amorphous Si0.6Lu0.4O1.8 on 4H-SiC by r²SCAN with hybrid band edges (remark: a learned potential made the glass) → VBO (hole barrier) 2.798 eV
amorphous ZrO2 with a crystalline RuTi metal gate, with 2 O/nm² at the interface by r²SCAN with HSE06 band edges (remark: a learned potential made the glass; doubtful) → hole Schottky barrier 4.058 eV